[r2SCAN shifted to the HSE06 gap] MgHgS₂ [#156]: calculated energy difference ΔE (absorption onset minus band gap) = 0.02 eV, absorption threshold for vertical transitions at α = 10 μm⁻¹ = 2.87 eV, 589 nm absorption coefficient due to k-conserving transitions = 4.3 per μm, photovoltaic efficiency limit of a 0.5 μm film from direct optical transitions = 27.1 %
[r2SCAN+rVV10 shifted to the HSE06 gap] Cs₃CeY₂Te₆ [#12]: calculated energy difference ΔE (absorption onset minus band gap) = 1.57 eV, absorption threshold for vertical transitions at α = 10 μm⁻¹ = 4.04 eV, 589 nm absorption coefficient due to k-conserving transitions = 0.00 per μm, photovoltaic efficiency limit of a 0.5 μm film from direct optical transitions = 1.9 %
[r2SCAN+rVV10 shifted to the HSE06 gap] SrSn₂Se₄ [#62]: calculated energy difference ΔE (absorption onset minus band gap) = 0.33 eV, absorption threshold for vertical transitions at α = 10 μm⁻¹ = 2.03 eV, 589 nm absorption coefficient due to k-conserving transitions = 12 per μm, photovoltaic efficiency limit of a 0.5 μm film from direct optical transitions = 21.9 %
[r2SCAN+rVV10 shifted to the HSE06 gap] RbCuI₂Br₆ [#2]: calculated energy difference ΔE (absorption onset minus band gap) = 0.09 eV, absorption threshold for vertical transitions at α = 10 μm⁻¹ = 0.90 eV, photovoltaic efficiency limit of a 0.5 μm film from direct optical transitions = 24.5 %
[r2SCAN+rVV10 shifted to the HSE06 gap] PdTeBr2 [P-1]: calculated energy difference ΔE (absorption onset minus band gap) = 0.35 eV, absorption threshold for vertical transitions at α = 10 μm⁻¹ = 1.86 eV, 589 nm absorption coefficient due to k-conserving transitions = 25 per μm, photovoltaic efficiency limit of a 0.5 μm film from direct optical transitions = 22.3 %
[r2SCAN+U shifted to the HSE06 gap] Ba₂Ti₆O₁₃ [#12]: calculated energy difference ΔE (absorption onset minus band gap) = 0.08 eV, absorption threshold for vertical transitions at α = 10 μm⁻¹ = 1.51 eV
[r2SCAN+U shifted to the HSE06 gap] Li₈Ti₄O₁₁ [#1]: calculated energy difference ΔE (absorption onset minus band gap) = 0.14 eV, absorption threshold for vertical transitions at α = 10 μm⁻¹ = 1.72 eV, 589 nm absorption coefficient due to k-conserving transitions = 18 per μm, photovoltaic efficiency limit of a 0.5 μm film from direct optical transitions = 26.2 %
[r2SCAN+U shifted to the HSE06 gap] ZnNiPuO6 [C2/c]: calculated energy difference ΔE (absorption onset minus band gap) = 0.04 eV, absorption threshold for vertical transitions at α = 10 μm⁻¹ = 2.50 eV, 589 nm absorption coefficient due to k-conserving transitions = 0.00 per μm, photovoltaic efficiency limit of a 0.5 μm film from direct optical transitions = 17.5 %
[r2SCAN shifted to the HSE06 gap] infinite-layer SrCuO₂: calculated energy difference ΔE (absorption onset minus band gap) = 0.74 eV, absorption threshold for vertical transitions at α = 10 μm⁻¹ = 2.93 eV, 589 nm absorption coefficient due to k-conserving transitions = 0.00 per μm, photovoltaic efficiency limit of a 0.5 μm film from direct optical transitions = 4.1 %
[r2SCAN shifted to the HSE06 gap] CrPaSe₄ [#15]: calculated energy difference ΔE (absorption onset minus band gap) = 0.33 eV, absorption threshold for vertical transitions at α = 10 μm⁻¹ = 1.61 eV, 589 nm absorption coefficient due to k-conserving transitions = 29 per μm, photovoltaic efficiency limit of a 0.5 μm film from direct optical transitions = 24.8 %
[r2SCAN shifted to the HSE06 gap] Hf₃Au₄Sn₄ [#121]: calculated energy difference ΔE (absorption onset minus band gap) = 0.76 eV, absorption threshold for vertical transitions at α = 10 μm⁻¹ = 1.63 eV, 589 nm absorption coefficient due to k-conserving transitions = 63 per μm, photovoltaic efficiency limit of a 0.5 μm film from direct optical transitions = 9.2 %
[r2SCAN+rVV10 shifted to the HSE06 gap] RbPHSe₃ [#12]: calculated energy difference ΔE (absorption onset minus band gap) = 0.55 eV, absorption threshold for vertical transitions at α = 10 μm⁻¹ = 3.23 eV, 589 nm absorption coefficient due to k-conserving transitions = 0.025 per μm, photovoltaic efficiency limit of a 0.5 μm film from direct optical transitions = 10.4 %